DFT results

Ca3MgSe4 (Pm-3m) was studied in LDA (remark: doubtful: it includes the strain energy of another functional's geometry), where its excess enthalpy over a mechanical mixture of Fm-3m MgSe and Fm-3m CaSe equals 37.26 meV/atom.